Ni2TaSi2 (space group No. 139), in the unit cell of HfNi2Si2 by PBEsol -> density of states within about 0.2 eV of the Fermi level 0.463 states/eV per atom
Pt2Ni3Sn4 (space group P3m1) by r2SCAN+rVV10 -> density of states within about 0.2 eV of the Fermi level 0.430 states/eV per atom
MoWTaC3 (space group No. 146) by HSE12s -> density of states within about 0.2 eV of the Fermi level 0.391 states/eV per atom
Zr2Sn (space group P4/nmm), on the lattice of Zr2Ge by r2SCAN -> density of states within about 0.2 eV of the Fermi level 0.597 states/eV per atom, shear modulus (Hill average) 43.39 GPa, Young's modulus (Hill average) 120.1 GPa, elastic constant C11 186.9 GPa, elastic constant C12 173.0 GPa, elastic constant C13 131.6 GPa
IrNbTaV (space group No. 216) by r2SCAN+SOC -> density of states within about 0.2 eV of the Fermi level 0.448 states/eV per atom
Gd2AsO2 (space group No. 139) by HSE06 -> density of states within about 0.2 eV of the Fermi level 0.142 states/eV per atom, spin polarisation near the Fermi level -3.84 %, shear modulus (Hill average) 28.07 GPa, Young's modulus (Hill average) 75.17 GPa, elastic constant C11 135.8 GPa, elastic constant C12 80.73 GPa
SnHg2S2Te (space group No. 139), pressure: 3 GPa by EV93 -> density of states within about 0.2 eV of the Fermi level 0.270 states/eV per atom
La4RhAg2In (space group R-3m), +3% biaxial strain in the (0001) plane by PBEsol -> density of states within about 0.2 eV of the Fermi level 0.865 states/eV per atom, energy relative to the unstrained cell 14.51 meV/atom, mean in-plane stress, positive in tension 2.836 GPa
HfTaSi (space group I4/mmm), (001) surface, 7.2 Å film by HSEsol -> density of states within about 0.2 eV of the Fermi level 0.452 states/eV per atom
PtZr2Ti (space group No. 40), in the unit cell of TiNb2Pt by r2SCAN -> density of states within about 0.2 eV of the Fermi level 0.976 states/eV per atom
CoRu2W (space group No. 25) by SOGGA -> density of states within about 0.2 eV of the Fermi level 0.813 states/eV per atom
AlCaBa2 (space group No. 123) by r2SCAN+SOC -> density of states within about 0.2 eV of the Fermi level 0.787 states/eV per atom, mean Fermi velocity 3.401 10⁵ m/s
Sc2Co3Ga (space group R-3m), +0.5% uniaxial strain along [1-100] by HSE06 -> density of states within about 0.2 eV of the Fermi level 0.454 states/eV per atom, energy relative to the unstrained cell 0.141 meV/atom, uniaxial stress, positive in tension 0.730 GPa
Ni5Co (space group No. 12), (001) plane strained biaxially by -2% by optB88-vdW -> density of states within about 0.2 eV of the Fermi level 1.248 states/eV per atom, spin polarisation near the Fermi level -75.28 %, largest spin moment on one atom 1.633 μB
Sn4NiPd (101) surface (space group No. 123), t_film = 7.3 Å by HSE06 -> density of states within about 0.2 eV of the Fermi level 0.373 states/eV per atom
LaNi2In (space group Amm2) by MS-PBEl -> density of states within about 0.2 eV of the Fermi level 0.463 states/eV per atom, mean Fermi velocity 3.587 10⁵ m/s
Ba2TiMnSe6 (space group P-3m1), +2.25% biaxial strain in the (0001) plane by SCAN (remark: not the ground state) -> density of states within about 0.2 eV of the Fermi level 0.176 states/eV per atom, spin polarisation near the Fermi level 20.49 %, largest spin moment on one atom 3.243 μB
rock-salt TiC (space group Fm-3m) by LDA -> density of states within about 0.2 eV of the Fermi level 0.153 states/eV per atom, mean Fermi velocity 5.508 10⁵ m/s
CeCu2Si2 (space group I4/mmm), (100) surface, 4.0 Å film by HISS (remark: doubtful: the average over energy may be far from the value at the Fermi level itself, and can even change the other way) -> density of states within about 0.2 eV of the Fermi level 0.822 states/eV per atom
ZnSbAs (space group No. 156) by optB86b-vdW -> density of states within about 0.2 eV of the Fermi level 0.384 states/eV per atom, mean Fermi velocity 9.057 10⁵ m/s
PtV3N (space group No. 12) by BEEF-vdW -> density of states within about 0.2 eV of the Fermi level 0.872 states/eV per atom
HfIrIn5 (space group P4/mmm) by WC -> density of states within about 0.2 eV of the Fermi level 0.451 states/eV per atom
VTl2Cl5Br (space group No. 107) by vdW-DF2 -> density of states within about 0.2 eV of the Fermi level 0.661 states/eV per atom, spin polarisation near the Fermi level 100 %, largest spin moment on one atom 1.065 μB
CuSrGe2 (space group No. 166) by PBEsol -> density of states within about 0.2 eV of the Fermi level 0.304 states/eV per atom, mean Fermi velocity 7.384 10⁵ m/s, shear modulus (Hill average) 27.30 GPa, Young's modulus (Hill average) 71.51 GPa, elastic constant C11 116.7 GPa, elastic constant C12 51.01 GPa